Pu2Br3Cl in #12 / r²SCAN+rVV10 / energy above hull 32 meV/atom / cohesive energy 4.12 eV/atom / states at Fermi level 0.12 per eV per atom / unenhanced Sommerfeld coefficient 1.68 mJ/(mol K²) / density 6.66 g/cm³ / formation energy with spin-orbit coupling -1.815 eV/atom
Ti3HfC4 in #166, double counting: fixed, bands: pbesol, kelvin: 600 / PBEsol+DMFT at 600 K with a fixed double counting / magnetic ions' share of the states at the poorer edge of the gap by DMFT, taken as 0 if there is no gap or a wide band sets it 0.00 % / electronic heat capacity coefficient by DMFT 2.80 mJ/(mol K²)
Sr2HoReO6 in Fm-3m / r2SCAN meta-GGA / energy above hull 52 meV/atom / states at Fermi level 0.34 per eV per atom / unenhanced Sommerfeld coefficient 8.0 mJ/(mol K²) / density 7.37 g/cm³ / net moment without 4f moments 2 μB per formula unit / formation energy with spin-orbit coupling -2.877 eV/atom
SrMg5Ir2 in Immm / r2SCAN meta-GGA / energy above hull 23 meV/atom / cohesive energy 3.39 eV/atom / states at Fermi level 0.35 per eV per atom / unenhanced Sommerfeld coefficient 6.64 mJ/(mol K²) / density 5.57 g/cm³ / formation energy with spin-orbit coupling -0.293 eV/atom
PtScGe in #62 / r2SCAN meta-GGA / energy above hull 0.0 meV/atom / cohesive energy 5.68 eV/atom / states at Fermi level 0.37 per eV per atom / unenhanced Sommerfeld coefficient 2.58 mJ/(mol K²) / density 9.97 g/cm³ / formation energy with spin-orbit coupling -1.140 eV/atom
Cs3MnF7 in P4/mbm / r²SCAN+U / isochoric heat capacity (50 K) 101 J/(mol K) / isochoric heat capacity (100 K) 157 J/(mol K) / isochoric heat capacity (200 K) 213 J/(mol K) / isochoric heat capacity (298 K) 239 J/(mol K) / isochoric heat capacity (600 K) 264 J/(mol K) / isochoric heat capacity (1000 K) 271 J/(mol K)
Ni2TaSi2 in #139 / GGA-PBEsol / lowest optical phonon at the zone centre (negative if imaginary) 135.7 cm⁻¹ / mean linear thermal expansion coefficient at 300 K 8.316 10⁻⁶/K / mean Grüneisen parameter at 300 K 1.889 / heat capacity at constant pressure at 300 K 110.45 J/(mol K) / entropy at 298.15 K 131.15 J/(mol K)
In9Sc2Ca in #123 / r2SCAN meta-GGA / energy above hull 19 meV/atom / cohesive energy 3.04 eV/atom / states at Fermi level 0.49 per eV per atom / unenhanced Sommerfeld coefficient 13.8 mJ/(mol K²) / density 6.82 g/cm³
CdHgTe2 in #62 / r²SCAN+rVV10 / isochoric heat capacity (50 K) 60.8 J/(mol K) / isochoric heat capacity (100 K) 84.8 J/(mol K) / isochoric heat capacity (200 K) 95.6 J/(mol K) / isochoric heat capacity (298 K) 97.6 J/(mol K) / isochoric heat capacity (600 K) 99.2 J/(mol K) / isochoric heat capacity (1000 K) 99.6 J/(mol K)
NiCo2W in #119 / PBEsol+DMFT / electronic heat capacity coefficient γ 17.716 mJ/(mol K²)
PdNiCuSe4 in #74 / r2SCAN meta-GGA / energy above hull 0.0 meV/atom / cohesive energy 3.57 eV/atom / states at Fermi level 0.42 per eV per atom / unenhanced Sommerfeld coefficient 6.93 mJ/(mol K²) / density 6.66 g/cm³
GaPtV in #216 / GGA-PBEsol / lowest optical phonon at the zone centre (negative if imaginary) 205.8 cm⁻¹ / mean linear thermal expansion coefficient at 300 K 6.992 10⁻⁶/K / mean Grüneisen parameter at 300 K 1.581 / heat capacity at constant pressure at 300 K 70.11 J/(mol K) / entropy at 298.15 K 92.16 J/(mol K)
Al2Ga3Y in #15 / r2SCAN meta-GGA / energy above hull 95 meV/atom / cohesive energy 3.60 eV/atom / states at Fermi level 0.25 per eV per atom / unenhanced Sommerfeld coefficient 3.48 mJ/(mol K²) / density 5.11 g/cm³
RhMo3 in #223, with the lattice vectors of Nb3Rh / PBEsol+DMFT / electronic heat capacity coefficient γ 18.768 mJ/(mol K²)
Zr2GeSiSe2 in #115 / r2SCAN meta-GGA / energy above hull 5 meV/atom / cohesive energy 5.35 eV/atom / states at Fermi level 0.10 per eV per atom / unenhanced Sommerfeld coefficient 1.38 mJ/(mol K²) / density 6.44 g/cm³
Zr4TiN5 in I4/m, (110) surface, 5.0 Å film / PBEsol+DMFT / electronic heat capacity coefficient γ 14.20 mJ/(mol K²)